Zr2Ti2N3 (C2/m) was studied in DFT-r2SCAN, where its position of the reflectivity dip equals 650 nm and its dip reflectivity R_dip equals 51 %.

Cu2MgYSi2 (P-3m1) was studied in DFT-r2SCAN, where its position of the reflectivity dip equals 500 nm and its dip reflectivity R_dip equals 43 %.

Within DFT-r2SCAN, ZnZr2As (Amm2) is found to have a position of the reflectivity dip of 520 nm and a dip reflectivity R_dip of 39 %.

Al4Pt3PdSr2 (P-4m2) was studied in DFT-r2SCAN, where its position of the reflectivity dip equals 390 nm and its dip reflectivity R_dip equals 36 %.

Mo6Co7 (R-3m) was studied in DFT-r2SCAN, where its position of the reflectivity dip equals 460 nm and its dip reflectivity R_dip equals 58 %.

Within DFT-r2SCAN, IrTa2Ti2 (I4/mmm) is found to have a position of the reflectivity dip of 440 nm and a dip reflectivity R_dip of 49 %.

GaLa3N (Imma) was studied in r²SCAN+rVV10, where its position of the reflectivity dip equals 520 nm and its dip reflectivity R_dip equals 50 %.

Within DFT-r2SCAN, AlRhBa (Pnma) is found to have a position of the reflectivity dip of 700 nm and a dip reflectivity R_dip of 51 %.

Fe2Ti3Zr (P4/mmm) was studied in DFT-r2SCAN, where its position of the reflectivity dip equals 410 nm and its dip reflectivity R_dip equals 51 %.